DFT results

Crystal & Symmetry & Method & Result \\
\hline
PtPd2NiSi4 & Pm & PET-OMat-S (machine-learned potential) & cell volume V (8 atoms) 115.4 Å³ \\
orthorhombic GaTb₄SbS₉ & #41 & r2SCAN+D3 & volume of the unit cell (120 atoms) 2609 Å³ \\
KLaTi2O6 & Amm2 & MACE-MPA-0 (machine-learned potential) & conventional cell volume 245.4 Å³; number of atoms in the cell 20 \\
Cs3In2Br7 & I4/mmm & r2SCAN meta-GGA & unit cell volume 946.1 Å³; number of formula units Z 2 \\
Zn4RhNi & I4/mmm & HSE06 hybrid DFT & unit cell volume (12 atoms) 192.2 Å³ \\
tetragonal lithium hexafluoroplumbate & #136 & r2SCAN+rVV10 & volume of the conventional unit cell 209.0 Å³; number of atoms in the cell 18 \\
trigonal AlBSb₂ & #156 & PBE+D3 & conventional cell volume (Z = 3) 286.8 Å³ \\
cubic iridium palladium silicide (IrPdSi) & #216 & r2SCAN meta-GGA & volume of the unit cell (Z = 4) 178.2 Å³; volume per atom 14.85 Å³ \\
BaMgAuAg & R3m & MS-PBEl & conventional cell volume (hexagonal axes, Z = 3) 337.0 Å³; volume per atom 28.08 Å³ \\
Si7C4Ge3 & Imm2 & MACE-MPA-0 (machine-learned potential) & volume of the unit cell (28 atoms) 395.1 Å³; volume per atom 14.11 Å³ \\
rhombohedral intermetallic SrMg₂Pt & #160 & r2SCAN meta-GGA & unit cell volume (hexagonal axes, Z = 3) 316.0 Å³ \\
orthorhombic intermetallic Mo₉Os₄Co₂ & #35 & DFT (PBE) & conventional cell volume 888.0 Å³; number of formula units Z 4 \\